Calculated properties

Within r2SCAN+rVV10, C9H12O5 in P-1 is found to have an elastic constant C44 of 4.8 GPa, an elastic constant C55 of 6.7 GPa, an elastic constant C66 of 9.7 GPa, an elastic constant C14 of 0.0 GPa, an elastic constant C15 of 1.1 GPa and an elastic constant C16 of 0.5 GPa. Y on Ca's site in CaF2 in Pnma was studied in r2SCAN with HSE06 band edges, where its luminescence band width at 300 K for capture of a hole by the defect with charge 0 equals 0.86 eV.